DFT-PBEsol run on orthorhombic Pt₆FeCo₅ (Immm) finished: unit-cell volume (Z = 2) = 316.4 Å³, volume per atom = 13.18 Å³
PBEsol+U+D3(BJ) run on orthorhombic Na₂UO₄ (Pbam) finished: cell volume V (Z = 2) = 186.5 Å³
DFT-r2SCAN run on monoclinic Ta₆Nb₃Ru (P2₁/m) finished: unit cell volume (20 atoms) = 350.0 Å³, volume per atom = 17.50 Å³
DFT-PBEsol run on orthorhombic InGaPAs (Pmc2₁) finished: cell volume = 191.3 Å³, number of formula units Z = 2, volume per atom = 23.91 Å³